DFT results

We ran r²SCAN on In2Te5 (I4/m) and found that its mean linear thermal expansion coefficient at 300 K is 12.47 10⁻⁶/K, its thermal expansion coefficient across the c axis at 300 K is 13.28 10⁻⁶/K, its thermal expansion coefficient along the c axis at 300 K is 10.86 10⁻⁶/K, its mean Grüneisen parameter at 300 K is 0.533, its heat capacity at constant pressure at 300 K is 171.71 J/(mol K) and its entropy at 298.15 K is 332.78 J/(mol K).